DFT results

[r²SCAN+rVV10] C₁₇H₁₁N₂O₄Re in P1̄: electrons per atom (filled shells, C 2p) = 2.6, band centre from the valence band top (filled shells, C 2p) = -5.62 eV, electrons per atom (filled shells, O 2p) = 4.5, band centre from the valence band top (filled shells, O 2p) = -5.79 eV